{"compound": "hafnium disulfide", "space_group": "P63/mmc, no. 194", "system": "N_{S}", "method": "r2SCAN+rVV10 with HSE06 band edges", "remark": "further charges may be stable", "unpaired electron number in the q = 0 state": 1, "unpaired electron number in the q = -1 state": 0.00}
{"compound": "Hf3O3N2", "space_group": "Cm", "system": "C on O's site, site 2a at 0.17 0 0.87", "method": "r2SCAN with HSE06 band edges", "remark": "further charges may be stable", "unpaired electron number in the q = +4 state": 0.00, "unpaired electron number in the q = +3 state": 1, "unpaired electron number in the q = +2 state": 0.00, "unpaired electron number in the q = -2 state": 0.00}
{"compound": "Ca3WO6", "space_group": "R-3", "system": "O vacancy, site 18f at 0.03 0.19 0.4", "method": "r2SCAN with HSE06 band edges", "remark": "further charges may be stable", "unpaired electron number in the q = +2 state": 0.00, "unpaired electron number in the q = +1 state": 1, "unpaired electron number in the q = 0 state": 0.00}
{"compound": "LaV2O6(IO3)", "space_group": "Pbcm", "system": "N on O's site, site 4d at 0.46 0.78 0.25", "method": "r2SCAN with HSE06 band edges", "remark": "further charges may be stable", "unpaired electron number in the q = +3 state": 0.00, "unpaired electron number in the q = +2 state": 1, "unpaired electron number in the q = +1 state": 0.00, "unpaired electron number in the q = -1 state": 0.00}
{"compound": "hexagonal gallium(III) sulfide", "system": "Cl_{S}, site 6a at 0.01 0.67 0.71", "method": "r2SCAN with HSE06 band edges", "unpaired electron number in the q = +1 state": 0.00, "unpaired electron number in the q = 0 state": 1, "unpaired electron number in the q = -1 state": 0.00}
{"compound": "orthorhombic perovskite calcium titanate", "system": "O_{i}", "method": "r2SCAN with HSE06 band edges", "remark": "By its imaginary polar vibration the perfect crystal would distort at 0 K, and these numbers are for the undistorted form", "unpaired electron number in the q = +2 state": 0.00, "unpaired electron number in the q = +1 state": 1, "unpaired electron number in the q = 0 state": 0.00, "unpaired electron number in the q = -2 state": 0.00}
{"compound": "Ca2TiSnSi2O10", "space_group": "P-1, no. 2", "system": "H_{i}", "method": "r2SCAN with HSE06 band edges", "remark": "further charges may be stable", "unpaired electron number in the q = +1 state": 0.00, "unpaired electron number in the q = 0 state": 1}
{"compound": "CuNb3O8", "space_group": "P21/c", "system": "interstitial Cu", "method": "r2SCAN with HSE06 band edges", "remark": "further charges may be stable", "unpaired electron number in the q = +1 state": 0.00, "unpaired electron number in the q = 0 state": 1}
{"compound": "Cu2MgO4", "space_group": "I41/a, no. 88", "system": "O_{i}", "method": "r2SCAN with HSE06 band edges", "unpaired electron number in the q = +2 state": 0.00, "unpaired electron number in the q = +1 state": 1, "unpaired electron number in the q = 0 state": 0.00}
{"compound": "ZnBe3Se4", "space_group": "P-43m, no. 215", "system": "V_{Be}", "method": "r2SCAN with HSE06 band edges", "unpaired electron number in the q = -1 state": 1, "unpaired electron number in the q = -2 state": 0.00}
{"compound": "C12H16CaK2N12O16", "space_group": "C2/m, no. 12", "system": "Li_{Ca}", "method": "r2SCAN+rVV10 with HSE06 band edges", "remark": "further charges may be stable", "unpaired electron number in the q = 0 state": 1, "unpaired electron number in the q = -1 state": 0.00}
{"compound": "BaGaSnH", "space_group": "P3m1", "system": "N on Sn's site", "method": "r2SCAN with HSE06 band edges", "unpaired electron number in the q = +1 state": 0.00, "unpaired electron number in the q = 0 state": 1, "unpaired electron number in the q = -1 state": 0.00}
{"compound": "Ca2MgAs2", "space_group": "Cmc21", "system": "C on As's site, site 4a at 0 0.18 0.75", "method": "r2SCAN+rVV10 with HSE06 band edges", "remark": "further charges may be stable", "unpaired electron number in the q = 0 state": 1, "unpaired electron number in the q = -1 state": 0.00}
{"compound": "C28H16Cu2FeN12", "space_group": "P-1, no. 2", "system": "Si_{N}, site 2i at 0.12 0.09 0.86", "method": "r2SCAN+rVV10 with HSE06 band edges", "unpaired electron number in the q = 0 state": 1, "unpaired electron number in the q = -1 state": 0.00}
{"compound": "Ba2AsSe3Br", "space_group": "Pnma", "system": "F on Se's site, site 8d at 0.21 0.0 0.42", "method": "r2SCAN+rVV10 with HSE06 band edges", "unpaired electron number in the q = +1 state": 0.00, "unpaired electron number in the q = 0 state": 1, "unpaired electron number in the q = -1 state": 0.00}
{"compound": "tribarium silicate", "space_group": "I4/mcm, no. 140", "system": "N_{O}, site 16l at 0.13 0.63 0.34", "method": "r2SCAN with HSE06 band edges", "unpaired electron number in the q = 0 state": 1, "unpaired electron number in the q = -1 state": 0.00}
{"compound": "ZnSnSb2", "space_group": "I-42d", "system": "Sb on Zn's site", "method": "r2SCAN+rVV10 with HSE06 band edges", "remark": "further charges may be stable", "unpaired electron number in the q = +2 state": 1, "unpaired electron number in the q = +1 state": 0.00}
{"compound": "La3YO6", "space_group": "R-3", "system": "Zr on La's site", "method": "r2SCAN with HSE06 band edges", "unpaired electron number in the q = +1 state": 0.00, "unpaired electron number in the q = 0 state": 1, "unpaired electron number in the q = -1 state": 0.00}
{"compound": "rutile GeO2", "space_group": "P42/mnm", "system": "N on O's site", "method": "r2SCAN with HSE06 band edges", "unpaired electron number in the q = +1 state": 0.00, "unpaired electron number in the q = 0 state": 1, "unpaired electron number in the q = -1 state": 0.00}
{"compound": "TiSi2O6", "space_group": "C2/c", "system": "Al on Ti's site", "method": "r2SCAN with HSE06 band edges", "unpaired electron number in the q = +1 state": 0.00, "unpaired electron number in the q = 0 state": 1, "unpaired electron number in the q = -1 state": 0.00}
{"compound": "La4Al2O9", "space_group": "P21/c, no. 14", "system": "V_{O}, site 4e at 0.43 0 0.11", "method": "r2SCAN with HSE06 band edges", "remark": "further charges may be stable", "unpaired electron number in the q = +2 state": 0.00, "unpaired electron number in the q = +1 state": 1, "unpaired electron number in the q = 0 state": 0.00}
{"compound": "HgCdTe2", "space_group": "P3m1", "system": "Mn on Cd's site", "method": "r2SCAN+rVV10 with HSE06 band edges", "unpaired electron number in the q = 0 state": 5}
{"compound": "Bi2MgO5", "space_group": "Pbca, no. 61", "system": "V_{Mg}", "method": "r2SCAN with HSE06 band edges", "remark": "further charges may be stable", "unpaired electron number in the q = +3 state": 1, "unpaired electron number in the q = 0 state": 0.00, "unpaired electron number in the q = -2 state": 0.00}
{"compound": "Zn3P2S8", "space_group": "P-4n2, no. 118", "system": "V_{S}, site 8i at 0.03 0.24 0.37", "method": "r2SCAN with HSE06 band edges", "remark": "further charges may be stable", "unpaired electron number in the q = +2 state": 0.00, "unpaired electron number in the q = +1 state": 1, "unpaired electron number in the q = 0 state": 0.00}
{"compound": "Y3InO6", "space_group": "R-3", "system": "interstitial In", "method": "r2SCAN with HSE06 band edges", "unpaired electron number in the q = +3 state": 0.00, "unpaired electron number in the q = +1 state": 0.00, "unpaired electron number in the q = -1 state": 0.00, "unpaired electron number in the q = -2 state": 1, "unpaired electron number in the q = -3 state": 0.00}
{"compound": "Ba4TiN4", "space_group": "P-1", "system": "interstitial Ba", "method": "r2SCAN with HSE06 band edges", "remark": "further charges may be stable", "unpaired electron number in the q = +2 state": 0.00, "unpaired electron number in the q = +1 state": 1}
{"compound": "Ba2ZrTiO6", "space_group": "Fm-3m", "system": "O vacancy", "method": "r2SCAN with HSE06 band edges", "unpaired electron number in the q = +2 state": 0.00, "unpaired electron number in the q = +1 state": 1}
{"compound": "BiSb3O9", "space_group": "P21/m, no. 11", "system": "Pb_{Bi}", "method": "r2SCAN with HSE06 band edges", "unpaired electron number in the q = +1 state": 0.00, "unpaired electron number in the q = 0 state": 1, "unpaired electron number in the q = -1 state": 0.00}
{"compound": "ordered Ge0.5Si0.5S2", "space_group": "I-4, no. 82", "system": "Al_{Ge}", "method": "r2SCAN with HSE06 band edges", "remark": "further charges may be stable", "unpaired electron number in the q = +3 state": 0.00, "unpaired electron number in the q = 0 state": 1, "unpaired electron number in the q = -1 state": 0.00}
{"compound": "β-SrCN2", "space_group": "R-3m", "system": "Li on Sr's site", "method": "r2SCAN with HSE06 band edges", "remark": "further charges may be stable", "unpaired electron number in the q = 0 state": 1, "unpaired electron number in the q = -1 state": 0.00}
{"compound": "strontium selenite", "space_group": "P21/m, no. 11", "system": "Ni_{Sr}", "method": "r2SCAN with HSE06 band edges", "unpaired electron number in the q = 0 state": 2, "unpaired electron number in the q = -1 state": 1, "unpaired electron number in the q = -2 state": 0.00}
{"compound": "Lu4Zr3O12", "space_group": "P1, no. 1", "system": "Zr_{i}", "method": "r2SCAN with HSE06 band edges", "unpaired electron number in the q = +4 state": 0.00, "unpaired electron number in the q = +3 state": 1, "unpaired electron number in the q = +2 state": 2, "unpaired electron number in the q = +1 state": 1, "unpaired electron number in the q = 0 state": 0.00, "unpaired electron number in the q = -1 state": 1}